Computed values

Within r²SCAN, Ba4YSn3O12 (Im-3m) is found to have an energy above the convex hull of 22 meV atom⁻¹, an energy of cohesion of 5.42 eV per atom, an electronic DOS g(EF) of 0.37 per eV per atom, an unrenormalized Sommerfeld coefficient γ0 of 17.6 mJ/(mol K²), a crystallographic density Dx of 6.62 g/cm^3 and an E_form (SOC) of -2.612 eV per atom.
In₄Pt₄Sc₃ (Immm) was studied in r²SCAN, where its energy above the convex hull equals 73 meV atom⁻¹, its energy of cohesion equals 4.93 eV per atom, its electronic DOS g(EF) equals 0.34 per eV per atom, its unrenormalized Sommerfeld coefficient γ0 equals 8.8 mJ/(mol K²), its crystallographic density Dx equals 10.51 g/cm^3 and its E_form (SOC) equals -0.877 eV per atom.
Pt₂Nb (Immm) was studied in PBEsol+DMFT, where its Sommerfeld parameter γ equals 3.981 mJ/(mol K²).
Within r²SCAN, harmonic, La3Ni (Pnma) is found to have an upper-to-lower edge frequency ratio of the lowest phonon band gap (r2SCAN, 1 if no gap) of 1.05, a zero-point energy EZP from r2SCAN phonons of 13.7 meV atom⁻¹ and a r²SCAN-calculated S_vib at 298 K of 212.0 J/(mol K).